When a (101)-oriented SrCeGd11Cu3O24 surface (P1) is calculated with r2SCAN meta-GGA (remark: may be polar), the surface energy is 1.1 J/m2.
When the (101) surface of Na5InSe4 (Pbca) is calculated with r2SCAN+rVV10, the surface energy is 0.4 J/m2.
When a (111)-oriented CuAl2Si2As5 surface (C2) is calculated with r2SCAN meta-GGA (remark: may be polar), the surface energy is 0.9 J/m2.
When a (114)-oriented TaMn3Pd12 surface (P4/mmm) is calculated with r2SCAN meta-GGA, the surface energy is 1.6 J/m2.
We ran r2SCAN meta-GGA on a (120)-oriented Bi2TiO5 surface (P1) (remark: perhaps lowered by a distortion) and found that its surface energy is 1.0 J/m2.
When a (010)-oriented columbite-type NiV2O6 surface is calculated with r2SCAN+U, the surface energy is 0.7 J/m2.
We ran r2SCAN meta-GGA on a (010)-oriented BaZnF4 surface (Cmc21) (outermost layer F, subsurface F and Ba) and found that its surface energy is 0.3 J/m2.
We ran r2SCAN+rVV10 on a (11-20)-oriented SrI2·6H2O surface (P321) and found that its surface energy is 0.3 J/m2.
We ran r2SCAN+rVV10 on a (010)-oriented Bi2OF4 surface (P-1) and found that its surface energy is 0.4 J/m2.
When a (101)-oriented Ti2Ge surface (I4/mcm) (3.9 Å film) is calculated with GGA-PBEsol, the surface energy is 2.0 J/m2.
We ran r2SCAN meta-GGA on a (102)-oriented orthorhombic Co2P surface and found that its surface energy is 2.0 J/m2.
We ran GGA-PBEsol on a (11-22)-oriented LuSiB surface (P-6m2) and found that its surface energy is 1.8 J/m2.
When the (001) surface of FePd5Cu6 (Immm) (5.7 Å film) is calculated with EAM (force field), the surface energy is 1.6 J/m2.
We ran r2SCAN meta-GGA on a (0001)-oriented Sc3Hf2TaB12 surface (P6/mmm) and found that its surface energy is 3.3 J/m2.
When a (0001)-oriented Ti3ZnB4 surface (P-6m2) is calculated with r2SCAN meta-GGA, the surface energy is 1.9 J/m2.
We ran r2SCAN meta-GGA on the (010) surface of BaRh2Si9 (C2/c) (ending in half a plane of Si over Ba) and found that its surface energy is 1.2 J/m2.